Calculated properties

At the r²SCAN level, NiScNdAs₂ (P6₃mc) (remark: 4f moments left out) shows a magnetic moment of 0.00 μB/formula unit. At the M06-SX level, Gd3MoO6 (R-3) (remark: doubtful: the run may have ended in a false, metastable or unconverged electronic or spin state) shows a magnetic moment per formula unit of 22.0 μB. At the GGA-PBEsol level, thulium oxysulfide (P3̄m1) (remark: other calculations of this phase find no net moment) shows a magnetic moment per formula unit of 4.00 μB. According to r²SCAN, NiPd₃FeMn₃ (Imm2) (remark: not the ground state) has a net moment per formula unit of 17.09 μB.